Compound; Symmetry; System; Theory; Remark; Result
Cs3SeO4F; #140; -; r²SCAN shifted to the HSE06 gap; -; "no(589 nm) 1.63; refractive index n in the crystallographic c direction at λ = 589 nm 1.64"
ZrGeTe4; #36; absolute temperature 300 K; r²SCAN+rVV10; -; "κL,a 7.4 W/m·K; lattice thermal conductivity κl in the b direction 1.0 W/m·K; κL along c 2.7 W/m·K"
IrLa4Te2S; #10; -; r²SCAN+rVV10; -; Fermi-level density of states g(EF) in the presence of SOC 0.66 per eV per atom
Y2AgBiO6; R3; -; r2SCAN meta-GGA; -; "elastic constant C11 191 GPa; elastic constant C12 112 GPa; elastic constant C13 61.3 GPa; elastic constant C33 110 GPa; elastic constant C44 37.7 GPa; elastic constant C14 -1.2 GPa"
Re(0001)/monolayer ZrS3; -; -; r²SCAN+rVV10; the sheet didn't stay whole; "unrelaxed W_sep 3.509 J/m^2; interlayer distance 2.025 Å; contact work function 5.062 eV; E_vac(with sheet) − E_vac(without sheet) -0.286 eV"
VWMo2; Fm-3m; -; r2SCAN meta-GGA; -; "V-3d N(EF) per eV per V atom 0.47; W-5d N(EF) per eV per W atom 0.27; Mo-4d N(EF) per eV per Mo atom 0.39"
Na; Im-3m; (111) surface, 9.6 Å film; DFT (PBEsol); -; DOS near EF (about ±0.2 eV) 0.558 states/eV per atom
Au(111)/Ca2Ge(100); -; -; r²SCAN+rVV10 with HSE06 band edges; this method failed a lab check: a barrier's change between two metals on one substrate; "Ec − EF at the interface 0.726 eV; EF − Ev at the interface -0.0310 eV"
GaMnYO5; #55; -; r2SCAN meta-GGA; -; cell volume per atom 10.9 Å³ per atom
TlMo(AsO4)2; P-1; -; HSE06 hybrid DFT; -; calculated bandgap 1.62 eV
EuAu3(CN)6·3H2O; P63/mcm; -; r²SCAN+rVV10; -; "shear elastic modulus 11.0 GPa; elastic modulus 30.3 GPa; Poisson's ratio 0.38; ρ_calc 4.86 g/cm3; incompressibility K 29.4 GPa; AU 9.5"
TiSi(001)/ZnGeN2(100); -; -; r²SCAN+rVV10; -; "minimum distance across the interface d_min 1.79 Å; interface dipole (ID) -0.80 eV"